Calculated properties

crystal	symmetry	case	functional	remark	result
La₃BO₃N₂	Pnma	C at the N position, 4c site at fractional coordinates (0.24, 0.25, 0.3), growth optimized for forming this defect	r2SCAN with HSE06 band edges	-	formation energy at the VBM for charge state 0 1.67 eV; formation energy at the VBM for charge state -1 3.23 eV
Li₄ScNp₃S₈	R3̄m	-	DFT-r2SCAN	-	atomic volume 20.8 A^3/atom
B₆Se(101̄1) surface	R3̄m	-	DFT-r2SCAN	-	E_vac − E_F 5.45 eV
CsCuZrSe3	Cmcm	holes	r2SCAN + SOC	The undoped crystal's own electrons and holes change the coefficient by 10 μV/K or more up to 10¹⁹ per cm³ at 600 K and up to 10¹⁹ at 900 K, and the second set's often at heavier doping and lower temperature too. Those values hang on the gap, and on giving electrons and holes the same relaxation time. r2SCAN usually makes a gap too narrow. HSE06 gives these bands a gap of 0.95 eV	Seebeck coefficient α for a doping density of 1e+18/cm³ at 300 K 463 μV/K; Seebeck coefficient α for a doping density of 1e+19/cm³ at 300 K 269 μV/K; Seebeck coefficient α for a doping density of 1e+20/cm³ at 300 K 100 μV/K